Calculated properties

## RhCa₂ [I4/mmm]
r²SCAN results
formation energy: -0.3 eV/atom

## CoK₄O₄ [P4₂/nmc]
r2SCAN+U results
highest phonon frequency: 658 cm-1
mean phonon frequency: 241 cm-1
Debye temperature of the mean phonon frequency: 462 K
widest phonon gap: 235 cm-1
zero point energy: 44.8 meV/atom
isochoric specific heat at 298 K: 0.698 J/(g K)

## germanium(II) selenide [Pmmn]
r²SCAN results
elastic constant (C44): 4.6 GPa
elastic constant (C55): 34.3 GPa
elastic constant (C66): 26.4 GPa

## Heusler InMnCu₂
r2SCAN+D4 results
spin moment of Mn: 3.95 μB

## AlGaSr₂Se₅ [Cmc2₁], vacant aluminum site
HSE results
remark: further charges may be stable
transition level above valence band (+3/+1): 0.07 eV
transition level below conduction band (+3/+1): 2.20 eV
transition level above valence band (+1/-1): 1.03 eV
transition level below conduction band (+1/-1): 1.24 eV
transition level above valence band (-1/-2): 1.17 eV
transition level below conduction band (-1/-2): 1.10 eV

## BaPdO3 [C2/m]
r²SCAN results
nearest neighbours (Pd–O): 2.00 Å
nearest neighbours (Ba–O): 2.54 Å

## beta-iron tetraphosphide [C2/c]
AMSET without the carriers' screening of phonons (r2SCAN's bands fitted to HSE06's, with spin-orbit coupling) results
share of polar phonons in the pure crystal's scattering of holes at 600 K: 84 %
ratio of the best axis's peak power factor with holes at 600 K by AMSET to the worst axis's at that doping: 7.1
peak power factor with holes at 600 K by AMSET along the best axis: 123.1 μW/(cm K²)
conductivity with 10¹⁹ holes per cm³ at 600 K by AMSET: 71 S/cm
mobility with 10¹⁹ holes per cm³ at 600 K by AMSET: 44 cm²/(V s)

## VMgLa₂O₆ [R3̄]
HSE results
electronic permittivity: 4.71
refractive index: 2.17
birefringence: 0.040
reflectance below the gap: 0.136
electronic polarisability: 15.7 Å³ per formula unit

## IrMgBiO₆ [P3̄1c]
r²SCAN results
gap slope with pressure: -7.4 meV/GPa
calculated gap slope with log volume: 0.81 eV
calculated least direct gap slope with log volume: 0.64 eV
log moment slope with log volume: 0.32
hydrostatic bulk modulus: 109 GPa

## Ir₅NiNb₂ [Amm2]
r²SCAN results
field gradient Vzz (Ni): 0.34 ×10²¹ V/m²
field gradient's asymmetry (Ni): 0.52
quadrupole coupling size (Ni): 1.35 MHz
highest NQR line (Ni): 0.702 MHz

## ZnBaAsF [P4/nmm]
r²SCAN results
rms displacement along one axis at 298 K (Ba): 0.095 Å
rms displacement along one axis at 298 K (Zn): 0.110 Å
rms displacement along one axis at 298 K (As): 0.094 Å
rms displacement along one axis at 298 K (F): 0.110 Å

## Ga₄RhNi₃ [I4/mmm]
r²SCAN results
plasma frequency: 4.71 eV
rms Fermi velocity: 4.88 ×10⁵ m/s
resistivity times mean free path: 11.8 ×10⁻¹⁶ Ω m²
lowest plasma frequency: 4.49 eV
highest plasma frequency: 4.82 eV
resistivity times mean free path along best axis: 11.0 ×10⁻¹⁶ Ω m²

## Ta₂ZrC₃ [I4/mmm], -1.2% uniaxial strain along [100]
r²SCAN results
calculated band gap: 0.0 eV

## InPtMg [P6̄2m]
r²SCAN results
permittivity at 633 nm (ε1): -17
permittivity at 633 nm (ε2): 16

## Sr3Pt7Au2 [R-3m]
r²SCAN results
nearest neighbours (Pt–Pt): 2.73 Å
nearest neighbours (Pt–Au): 2.77 Å
nearest neighbours (Sr–Pt): 3.15 Å
nearest neighbours (Sr–Au): 3.18 Å

## AlSc₃Mn₂O₈ [P2₁/m]
r2SCAN+U results
magnetic moment: 0.0 μB/atom

## AsF₄ [P1]
rVV10 results
lattice constant a: 4.756 Å
lattice constant b: 4.787 Å
lattice constant c: 6.919 Å
density: 3.497 g/cm³
mean distance to the nearest neighbour: 1.771 Å
shortest distance from As to its first shell of neighbours: 1.743 Å

## Sc3Cu2Zn [P4/mmm]
AM05 results
density of states within about 0.2 eV of the Fermi level: 0.777 states/eV per atom

## cubic PtAl(110) grown on cubic antiperovskite Ca₃PN(110)
r2SCAN+rVV10 results
shortest distance across: 1.90 Å
interface dipole: 3.07 eV

## RbCs₂BAs₂ [C2/c]
r2SCAN+rVV10 results
volume: 37 Å³/atom

## Al₃Co₂ [P3̄m1]
HSE results
bulk modulus: 156 GPa

## Al₄CuRhY₂ [Amm2]
r²SCAN results
mean Bader basin volume (Y): 16.1 Å³
mean Bader basin volume (Rh): 33.4 Å³
mean Bader basin volume (Cu): 25.4 Å³
mean Bader basin volume (Al): 14.3 Å³

## IrAg₂RbCl₈ [P1̄]
HSE results
calculated gap of one spin: 3.32 eV

## Ag₂CaSrP₂ [P3̄m1]
r2SCAN shifted to the HSE06 gap results
refractive index at 589 nm (across c): 4.02
refractive index at 589 nm (along c): 3.64